First-principles data

Crystal; Symmetry; Case; Theory; Depth of the conduction band minimum below the vacuum level in semilocal DFT [eV]; Surface semilocal ionization energy [eV]
ilmenite-type MnGeO3; R-3; (0001) surface; r2SCAN+U+rVV10; 1.88; 4.44